crystal  space group  theory  shear modulus [GPa]  Young's modulus [GPa]  Poisson ratio  density [g/cm³]  hydrostatic bulk modulus [GPa]  universal anisotropy index
SSb3Sc4  Cmmm  r²SCAN  46.8  116  0.24  5.09  75.3  0.62